Simulation summary

C₇H₇Ag₂BrO₈S [P1̄]
functional: r2SCAN+rVV10
EFG tensor eigenvalue Vzz for S: 0.88 ×10²¹ V/m²
electric field gradient asymmetry η at the sulfur nucleus: 0.60
magnitude of CQ(S): 1.48 MHz
frequency of the uppermost S NQR line: 0.782 MHz
EFG tensor eigenvalue Vzz for Br: 76.3 ×10²¹ V/m²
electric field gradient asymmetry η at the bromine nucleus: 0.09